Computed values

Q: What does RPBE give for the (001) face of monoclinic Mn-Fe-Ga compound Mn5Fe5Ga2 in C2/m?
A: The O adsorption energy (RPBE) is -1.59 eV, the C adsorption energy (RPBE) is 0.58 eV and the RPBE adsorption energy difference E_ads(C) − E_ads(O) is 2.167 eV.